Computed values

lithium zinc germanate in Pmn2<sub>1</sub>, No. 31 (600 K) was studied in r2SCAN meta-GGA, where its frequency below which phonons contribute 50% of κ<sub>L</sub> equals 72 cm^-1 and its frequency below which phonons contribute 90% of κ<sub>L</sub> equals 181 cm^-1.